1. BL AuI: r²SCAN+rVV10 separation energy per unit area 0.270 J m⁻², interlayer shear stiffness 14.5 GPa/nm, vertical distance between the layers' facing surface atoms 2.77 angstrom
2. Pnma GeS(100) on R-3m NiBr2(0001): r²SCAN+rVV10 work of separation per unit area 0.28 J m⁻², shortest nearest-neighbour distance across the interface 3.48 angstrom, interface dipole -0.05 eV
3. cubic TaN(100) on a ThNi2(10-10) substrate: r²SCAN+rVV10 work of separation per unit area 3.42 J m⁻², shortest nearest-neighbour distance across the interface 1.93 angstrom, contact potential Vc -1.74 eV
4. Pd(111) on a GaPO4(10-10) substrate, fit 2: r²SCAN+rVV10 (remark: this method failed a lab check: work of separation) work of separation per unit area 0.620 J m⁻²
5. Bi(0001)/zircon-type YVO4(100) interface: r²SCAN+rVV10 (remark: this method failed a lab check: a work of adhesion's change between two substrates) interface separation energy 0.330 J m⁻², work of adhesion (limited to the metal's work of cohesion) 0.332 J m⁻²
6. tetragonal HfO2(001) on a Ba2OTe(001) substrate: r²SCAN+rVV10 work of separation per unit area 0.76 J m⁻², shortest nearest-neighbour distance across the interface 2.82 angstrom, interface dipole 1.75 eV
7. ZrB12(100) on a GeSb2Te4(0001) substrate: r²SCAN+rVV10 (remark: this method failed a lab check: work of separation) work of separation per unit area 0.78 J m⁻²
8. monoclinic ZrO2(11-1) on a ZnWO4(111) substrate, fit 2: r²SCAN+rVV10 work of separation per unit area 1.52 J m⁻², shortest nearest-neighbour distance across the interface 1.96 angstrom, interface dipole -0.188 eV
9. Cmce P(010) on Fm-3m BaTe(100): r²SCAN+rVV10 work of separation per unit area 0.416 J m⁻², shortest nearest-neighbour distance across the interface 3.41 angstrom, interface dipole 0.432 eV
10. Nb2AlC(10-10) on a BaTiF6(11-20) substrate: r²SCAN+rVV10 (remark: this method failed a lab check: work of separation) work of separation per unit area 0.455 J m⁻²
11. Pb(001)/rhombohedral MoB2-type MoB2(10−14) interface: r²SCAN+rVV10 interface separation energy 1.53 J m⁻², work of adhesion (limited to the metal's work of cohesion) 0.93 J m⁻², contact angle (CA) 0 degrees, interfacial distance 2.21 angstrom
12. Zr(10-10) on a Pd2Si(10-10) substrate, fit 4: r²SCAN+rVV10 work of separation per unit area 4.09 J m⁻², shortest nearest-neighbour distance across the interface 2.58 angstrom, contact potential Vc -0.802 eV
13. I4/mmm Ba2ZrS4(001) on P63/mmc InSe(0001): r²SCAN+rVV10 work of separation per unit area 0.31 J m⁻², shortest nearest-neighbour distance across the interface 3.52 angstrom, interface dipole -0.31 eV
14. BL GaSnTe: r²SCAN+rVV10 (remark: this method failed a lab check: work of separation) separation energy per unit area 0.241 J m⁻²
15. Ru2B3(10-11) on a Pd(100) substrate: r²SCAN+rVV10 work of separation per unit area 4.47 J m⁻², shortest nearest-neighbour distance across the interface 1.99 angstrom, contact potential Vc 0.15 eV
16. R-3m Bi2Te2Se(0001) on Cmcm Ta3N5(001): r²SCAN+rVV10 work of separation per unit area 0.564 J m⁻², shortest nearest-neighbour distance across the interface 2.97 angstrom
17. BaMoO4(001) on a ScF3(100) substrate: r²SCAN+rVV10 work of separation per unit area 1.05 J m⁻², shortest nearest-neighbour distance across the interface 2.09 angstrom, interface dipole -1.59 eV
18. Nb3Te(110) on a SrAl4O7(001) substrate: r²SCAN+rVV10 (remark: this method failed a lab check: work of separation) work of separation per unit area 1.91 J m⁻²
19. Y2SiO5(10-1) on a Te(10-10) substrate: r²SCAN+rVV10 work of separation per unit area 0.28 J m⁻², shortest nearest-neighbour distance across the interface 2.71 angstrom, interface dipole 0.66 eV
20. ZrGeTe4(010) on an AlInP2(100) [zincblende (110)] substrate: r²SCAN+rVV10 work of separation per unit area 0.362 J m⁻², shortest nearest-neighbour distance across the interface 2.95 angstrom, interface dipole -0.751 eV
21. Cmcm ZrSi2(021) on C2/m BiS2(110): r²SCAN+rVV10 (remark: this method failed a lab check: work of separation) work of separation per unit area 1.46 J m⁻²
22. Im-3m Na(100) on I4/mmm ZrAl3(001): r²SCAN+rVV10 work of separation per unit area 1.03 J m⁻², shortest nearest-neighbour distance across the interface 2.98 angstrom, contact potential Vc -1.57 eV
23. Al(100) on a TiN(100) substrate, fit 2: r²SCAN+rVV10 work of separation per unit area 1.34 J m⁻², shortest nearest-neighbour distance across the interface 2.02 angstrom, contact potential Vc 1.59 eV
24. TiS3(001) on an InSe(0001) (P6_3/mmc) substrate: r²SCAN+rVV10 work of separation per unit area 0.29 J m⁻², shortest nearest-neighbour distance across the interface 3.62 angstrom, interface dipole -0.03 eV
25. CuSe2(010) on a ZrB2(10-11) substrate: r²SCAN+rVV10 work of separation per unit area 2.32 J m⁻², shortest nearest-neighbour distance across the interface 2.02 angstrom, contact potential Vc 1.13 eV
26. SiC(110) (F-43m) on an AlP(110) substrate: r²SCAN+rVV10 work of separation per unit area 2.46 J m⁻², shortest nearest-neighbour distance across the interface 1.91 angstrom, interface dipole 0.31 eV
27. ZnSnP2(110) on a ZnSe(110) substrate: r²SCAN+rVV10 work of separation per unit interface area 1.44 J m⁻², smallest atom-to-atom distance between the two slabs 2.31 angstrom, interface dipole -0.02 eV
28. Ir3Si4(100) on an AlB2-type YSi2(10-10) substrate: r²SCAN+rVV10 work of separation per unit area 2.59 J m⁻², shortest nearest-neighbour distance across the interface 2.30 angstrom, contact potential Vc 0.204 eV
29. Cmcm Nb2B3(111) on Fm-3m TaN(100): r²SCAN+rVV10 work of separation per unit area 3.20 J m⁻², shortest nearest-neighbour distance across the interface 2.11 angstrom, contact potential Vc 1.27 eV
30. TiSi2(021) (Cmcm) on a SiGe(110) substrate: r²SCAN+rVV10 (remark: this method failed a lab check: work of separation) work of separation per unit area 2.02 J m⁻²
31. Pd(111)/fluorite-type CaF2(111) interface: r²SCAN+rVV10 (remark: this method failed a lab check: a work of adhesion's change between two substrates) interface separation energy 0.560 J m⁻², work of adhesion (limited to the metal's work of cohesion) 0.560 J m⁻², contact angle (CA) 135 degrees
32. KLaO2(10-14) on a TaRuSb(110) substrate: r²SCAN+rVV10 work of separation per unit area 1.14 J m⁻², shortest nearest-neighbour distance across the interface 1.89 angstrom, interface dipole -2.42 eV